When tetragonal ZrRhIrGa in I-4m2 is calculated with r²SCAN, the states at the Fermi level is 0.23 per eV per atom.
When tetragonal La2Zn4Ge3Si in P-4m2 is calculated with r²SCAN, the states at the Fermi level is 0.24 per eV per atom.
When tetragonal W4Mo5 in I4/mmm is calculated with r²SCAN, the states at the Fermi level is 0.45 per eV per atom.
When cubic TiCoPtZn in F-43m is calculated with r²SCAN, the states at the Fermi level is 0.32 per eV per atom.
We ran r²SCAN on La4PdCu in P4/mcc and found that its states at the Fermi level is 0.88 per eV per atom.
When orthorhombic Sc2NbGa3 in Cmmm is calculated with r²SCAN, the states at the Fermi level is 0.57 per eV per atom.
When monoclinic NbPt8Al2 in C2/m is calculated with r²SCAN, the states at the Fermi level is 0.60 per eV per atom.
When tetragonal MgTi4Rh5 in P4/mmm is calculated with r²SCAN, the states at the Fermi level is 0.86 per eV per atom.
We ran r²SCAN on Y8PdAg2 in C2/m and found that its states at the Fermi level is 0.85 per eV per atom.
We ran r²SCAN on Mg6Ag10In in P-31m and found that its states at the Fermi level is 0.31 per eV per atom.
When rhombohedral Nb2V3Mo in R-3m is calculated with r²SCAN, the states at the Fermi level is 0.50 per eV per atom.
We ran r²SCAN on Fe3Ni2Ir4 in C2/m and found that its states at the Fermi level is 0.84 per eV per atom.
When HfTiIrPd in F-43m is calculated with r²SCAN, the states at the Fermi level is 0.88 per eV per atom.
When tetragonal Ta2Ni2Ir in P4/mbm is calculated with r²SCAN, the states at the Fermi level is 0.32 per eV per atom.
When monoclinic Hf2CuAl3 in Cm is calculated with r²SCAN, the states at the Fermi level is 0.35 per eV per atom.
We ran r²SCAN on tetragonal Mg2Ir3PtSn4 in P-4m2 and found that its states at the Fermi level is 0.41 per eV per atom.
When tetragonal NbAu8 in I4/mmm is calculated with r²SCAN, the states at the Fermi level is 0.54 per eV per atom.
We ran r²SCAN on rhombohedral Co3AuSi6 in R-3m and found that its states at the Fermi level is 0.39 per eV per atom.
When tetragonal Sc5Si3 in I4/mcm is calculated with r²SCAN, the states at the Fermi level is 0.74 per eV per atom.
When HfZrNi6 in P63/mmc is calculated with r²SCAN, the states at the Fermi level is 0.16 per eV per atom.
When Hf4Co2In4Sn in P2/m is calculated with r²SCAN, the states at the Fermi level is 0.37 per eV per atom.
We ran r²SCAN on monoclinic YSc12Zr5 in C2/m and found that its states at the Fermi level is 1.07 per eV per atom.
When monoclinic Ti8SnBi2 in C2/m is calculated with r²SCAN, the states at the Fermi level is 0.56 per eV per atom.
When monoclinic NbPt7 in C2/m is calculated with r²SCAN, the states at the Fermi level is 0.70 per eV per atom.
We ran r²SCAN on YMgPtZn in F-43m and found that its states at the Fermi level is 0.50 per eV per atom.
When triclinic Cu4MgGa2Al2O4(AsO4)4 in P1 is calculated with r2SCAN+U, the states at the Fermi level is 0.30 per eV per atom.
When rhombohedral Ba2Pd6AuBi in R-3 is calculated with r²SCAN, the states at the Fermi level is 0.26 per eV per atom.
We ran r²SCAN on hexagonal BaYZn2Ge2 in P63/mmc and found that its states at the Fermi level is 0.37 per eV per atom.
When TiZnSn in Amm2 is calculated with r²SCAN, the states at the Fermi level is 0.44 per eV per atom.
We ran r²SCAN on tetragonal CuAuZn2 in I-4m2 and found that its states at the Fermi level is 0.22 per eV per atom.
When tetragonal La2Ni4Ge3Si in P-4m2 is calculated with r²SCAN, the states at the Fermi level is 0.63 per eV per atom.
When Zr2MnRh in Fm-3m is calculated with r²SCAN, the states at the Fermi level is 1.07 per eV per atom.